According to r2SCAN, harmonic, Hf2CBi (P63/mmc) has a ratio of upper to lower edge energy of the lowest-energy phonon gap with the r2SCAN meta-GGA (taken as 1 if gapless) of 2.57, a vibrational zero-point energy at the r²SCAN level of 40.7 meV/atom and a r²SCAN-calculated S_vib at 298 K of 130.0 J/(mol K).

According to PBEsol+DMFT at 600 K with a fixed double counting, MgTe4Ti2 (Fd-3m, No. 227) (double counting: fixed, bands: pbesol, kelvin: 600) has a smaller of the magnetic-ion shares of the valence and conduction band edge states in DMFT, taken as 0 when no gap exists or a wide band sets it of 0.00 % and an electronic heat capacity coefficient by DMFT of 87.5 mJ/(mol K²).

At the PBEsol+DMFT level, VP (vanadium phosphide) (P63/mmc, No. 194) (wurtzite starting geometry) shows an electronic specific heat coefficient of 5.310 mJ/(mol K²).

According to DFT-r2SCAN, Fe3Ni4V (I4/mmm, No. 139) has an energy above the hull (EAH) of 22 meV/atom, a crystal binding energy relative to isolated atoms of 4.79 eV/atom, a total density of states (TDOS) at EF of 0.51 per eV per atom, a bare Sommerfeld coefficient of 9.60 mJ/(mol K²) and a mass density of 8.34 g/cm^3.

According to r2SCAN+rVV10, BiPY2 (R-3m, No. 166) has an energy above the hull (EAH) of 48 meV/atom, a crystal binding energy relative to isolated atoms of 5.16 eV/atom, a total density of states (TDOS) at EF of 0.16 per eV per atom, a bare Sommerfeld coefficient of 1.48 mJ/(mol K²), a mass density of 6.53 g/cm^3 and a formation energy with SOC of -1.464 eV/atom.

At the PBEsol+DMFT level, AlCuRh2 (Fm-3m, No. 225) shows an electronic specific heat coefficient of 8.760 mJ/(mol K²).

Experimentally, Ni4Pu (C2/m) has a density of 11.3 g/cm³ (Ni4Pu type, monoclinic, X-ray). According to DFT-r2SCAN, Ni4Pu (C2/m, No. 12) has an energy above the hull (EAH) of 1 meV/atom, a crystal binding energy relative to isolated atoms of 4.61 eV/atom, a total density of states (TDOS) at EF of 0.97 per eV per atom, a bare Sommerfeld coefficient of 11.40 mJ/(mol K²), a mass density of 11.74 g/cm^3 and a formation energy with SOC of -0.265 eV/atom.

At the r2SCAN, harmonic level, Ga2MoO6 (P42/mnm, No. 136) shows a ratio of upper to lower edge energy of the lowest-energy phonon gap with the r2SCAN meta-GGA (taken as 1 if gapless) of 1.01, a vibrational zero-point energy at the r²SCAN level of 70.8 meV/atom and a r²SCAN-calculated S_vib at 298 K of 159.3 J/(mol K).